First-principles data

| compound | space group | theory | remark | result |
|---|---|---|---|---|
| BaLu3Ir4 | P4/mmm | r²SCAN | - | unit-cell volume 161.0 Å³; number of formula units Z 1 |
| Ga$_{2}$LaYO$_{6}$ | R32 | PBE | - | unit-cell volume (hexagonal axes) 354.0 Å³; number of atoms in the cell 30 |
| Pr$_{2}$InGe$_{2}$ | P4/mbm | r²SCAN | - | unit-cell volume (10 atoms) 254.1 Å³; volume per atom 25.41 Å³ |
| LiAgB2C2 | P-3m1 | PET-OMat-S (machine-learned potential) | - | unit-cell volume (6 atoms) 53.27 Å³ |
| Sb$_{2}$B$_{3}$P$_{4}$As | R3m | r²SCAN | - | unit-cell volume (hexagonal axes, 30 atoms) 552.1 Å³ |
| antifluorite K$_{2}$O | - | MACE-MPA-0 (a learned potential that was trained on PBE), at its own relaxed structure and not DFT's | - | unit-cell volume 276.1 Å³; number of formula units Z 4; volume per atom 23.01 Å³ |
| CaCrF5 | C2/c | r²SCAN | - | unit-cell volume 396.8 Å³; number of atoms in the cell 28 |
| KSrTbWO$_{6}$ | F$\bar{4}$3m | r²SCAN | - | unit-cell volume (Z = 4) 572.8 Å³; volume per atom 14.32 Å³ |
| Ca2Ni4AgP3 | P-4m2 | r²SCAN | - | unit-cell volume 150.2 Å³; number of atoms in the cell 10 |
| MoAlB$_{4}$ | Immm | PBEsol | - | unit-cell volume 101.7 Å³; number of atoms in the cell 12 |
| BaPtTe | I4$_{1}$md | HSE06 | - | unit-cell volume 347.4 Å³; number of atoms in the cell 12 |
| Zr3Mo | Imma | HSE06 | - | unit-cell volume 334.7 Å³; number of formula units Z 4; volume per atom 20.92 Å³ |
| NbW$_{4}$ | I4/mmm | r²SCAN | - | unit-cell volume (10 atoms) 163.2 Å³ |
| Ag$_{2}$HgSiS$_{2}$Se$_{2}$ | Fmm2 | HSE12s | - | unit-cell volume 777.7 Å³; number of formula units Z 4 |
| YSc$_{2}$AlN$_{4}$ | C2 | PBEsol | - | unit-cell volume (Z = 4) 363.8 Å³; volume per atom 11.37 Å³ |
| BaCaCu | R$\bar{3}$m | r²SCAN | - | unit-cell volume (hexagonal axes) 680.9 Å³; number of formula units Z 6 |
| PbCaTiZrO$_{6}$ | F$\bar{4}$3m | MACE-MPA-0 (machine-learned potential) | - | unit-cell volume 534.5 Å³; number of formula units Z 4; volume per atom 13.36 Å³ |
| NbAs | I4$_{1}$md | PET-MAD-S 1.6 (machine-learned potential) | - | unit-cell volume (8 atoms) 140.4 Å³; volume per atom 17.56 Å³ |
| Cd$_{2}$Mg$_{2}$SSe$_{3}$ | Cm | r²SCAN | - | unit-cell volume 426.4 Å³; number of formula units Z 2 |
| TaRuBi | F-43m | LDA | - | unit-cell volume (Z = 4) 237.2 Å³ |
| Au | - | WC | - | unit-cell volume (4 atoms) 68.57 Å³ |
| CsFe(SO$_{4}$)$_{2}$ | P$\bar{3}$m1 | r2SCAN+U | - | unit-cell volume 196.2 Å³; number of atoms in the cell 12; volume per atom 16.35 Å³ |
| CdCuB$_{4}$H$_{16}$ | Cmm2 | PBEsol | - | unit-cell volume 352.5 Å³; number of atoms in the cell 44; volume per atom 8.011 Å³ |
| Ba$_{2}$TlTaO$_{6}$ | Fm$\bar{3}$m | r²SCAN | - | unit-cell volume (Z = 4) 599.3 Å³ |
| Zr$_{2}$NbSi$_{2}$ | P4/mbm | r²SCAN | - | unit-cell volume (Z = 2) 177.5 Å³ |
| Cu3AgI4 | P-43m | PET-OMAD-S+D3(BJ) (machine-learned potential) | - | unit-cell volume 215.9 Å³; number of atoms in the cell 8; volume per atom 26.99 Å³ |
| WIrO$_{4}$ | Cmmm | PET-OMat-S (machine-learned potential) | doubtful: it relaxed to a cell whose proportions differ from the given one's by over 8% | unit-cell volume 138.4 Å³; number of atoms in the cell 12 |
| Fe$_{2}$O$_{3}$ | Cmc2$_{1}$ | HSE06 | - | unit-cell volume (Z = 4) 317.4 Å³; volume per atom 15.87 Å³ |
| MgHF | Cmmm | PET-MAD-S 1.6 (machine-learned potential) | - | unit-cell volume 126.9 Å³; number of atoms in the cell 12; volume per atom 10.57 Å³ |
| Na3InPu3Se8 | R-3m | r2SCAN+rVV10 | - | unit-cell volume (hexagonal axes, 45 atoms) 1219 Å³ |
| Pd$_{2}$GeSi | P4mm | WC | - | unit-cell volume 59.37 Å³; number of atoms in the cell 4 |
| Cs$_{2}$SnF$_{6}$ | P$\bar{3}$m1 | r²SCAN | - | unit-cell volume (9 atoms) 173.3 Å³; volume per atom 19.25 Å³ |